Simulation summary

With DFT (r2SCAN), we obtain for TiSi2O6 (space group No. 5) a cell volume V of 257.2 Å³, a number of atoms in the cell of 18 and a volume per atom of 14.29 Å³.
With r2SCAN+rVV10, we obtain for AgZnInSe3 (space group Cc) a cell volume (24 atoms) of 619.0 Å³.